1. Ge2Ru3O10 (space group Cmmm): r2SCAN cell volume V (60 atoms) 604.8 Å³